Computed values

With PBEsol+D3(BJ), we obtain for AuSrBaSb (F-43m) a unit-cell volume (Z = 4) of 480.1 Å³ and a volume per atom of 30.01 Å³.

With SevenNet-l3i5 (machine-learned potential), we obtain for Zn5Gd (P6/mmm) a unit-cell volume of 104.8 Å³ and a number of atoms in the cell of 6.

With PET-OMAD-S (machine-learned potential), we obtain for cubic PtBaAs a unit-cell volume (Z = 4) of 302.7 Å³.

With DFT (PBEsol), we obtain for Al3Cu4 (R3m) a unit-cell volume (hexagonal axes) of 275.2 Å³ and a number of atoms in the cell of 21.

Calculations on Si2H5Cl3 (Cm) with r2SCAN+D4 yield a unit-cell volume of 400.2 Å³ and a number of atoms in the cell of 20.

With optB86b-vdW, we obtain for AlBP2 (P-3m1) a unit-cell volume (Z = 2) of 111.4 Å³ and a volume per atom of 13.93 Å³.

With vdW-DF-cx, we obtain for C15 Ir2Gd a unit-cell volume (24 atoms) of 426.5 Å³.

With DFT-LDA, we obtain for NaH (Fm-3m) a unit-cell volume (8 atoms) of 103.2 Å³ and a volume per atom of 12.90 Å³.

With SCAN, we obtain for TaAl5 (Amm2) a unit-cell volume (12 atoms) of 192.3 Å³.

With SCAN0, we obtain for K2MgH4 (I4/mmm) a unit-cell volume of 213.7 Å³ and a number of formula units Z of 2.

With HSE06 hybrid DFT, we obtain for zinc-blende ZnS (F-43m) a unit-cell volume (Z = 4) of 159.7 Å³.

Calculations on InAlSb2 (P-4m2) with DFT (PBEsol) yield a unit-cell volume (4 atoms) of 127.3 Å³.

With DFT (PBE), we obtain for Al2SiO5 (C2/c) a unit-cell volume (32 atoms) of 279.2 Å³.

Calculations on GaInAg2O4 (Pmma) with DFT (PBEsol) yield a unit-cell volume of 212.0 Å³ and a number of atoms in the cell of 16.

Calculations on CaThMo2O6 (Pmn21) with r2SCAN meta-GGA yield a unit-cell volume of 252.6 Å³ and a number of formula units Z of 2.

Calculations on NbZrC2 (P4/mmm) with PET-OMAD-S (machine-learned potential) yield a unit-cell volume (4 atoms) of 47.16 Å³ and a volume per atom of 11.79 Å³.

With r2SCAN meta-GGA, we obtain for AmCd3P3 (P63/mmc) a unit-cell volume (14 atoms) of 328.3 Å³ and a volume per atom of 23.45 Å³.

Calculations on Ga2Zn2Er (I4/mmm) with r2SCAN meta-GGA yield a unit-cell volume of 176.2 Å³ and a number of formula units Z of 2.

With revPBE, we obtain for Sn7Ru3 (Im-3m) a unit-cell volume (Z = 4) of 863.2 Å³ and a volume per atom of 21.58 Å³.

Calculations on Nb3TaN4 (Pmm2) with r2SCAN meta-GGA yield a unit-cell volume of 86.80 Å³ and a number of formula units Z of 1.

With r2SCAN meta-GGA, we obtain for Cd2ZnMgSTe3 (Pm) a unit-cell volume (8 atoms) of 243.2 Å³.

With DFT (PBEsol), we obtain for Mg7S5SeTe (R3m) a unit-cell volume (hexagonal axes) of 794.5 Å³, a number of formula units Z of 3 and a volume per atom of 18.92 Å³.

With r2SCAN+rVV10, we obtain for (NO2)RhF6 (P2/m) a unit-cell volume of 122.0 Å³, a number of formula units Z of 1 and a volume per atom of 12.20 Å³.

Calculations on Bi3LuO6 (R-3) with HSE06 hybrid DFT yield a unit-cell volume (hexagonal axes) of 1031 Å³, a number of atoms in the cell of 60 and a volume per atom of 17.19 Å³.